DFT results

Pd3Ni2Co4 [C2/m]; r²SCAN with spin–orbit coupling; theoretical (BH)_max: 223 kJ/m³; spin magnetization: 1.06 T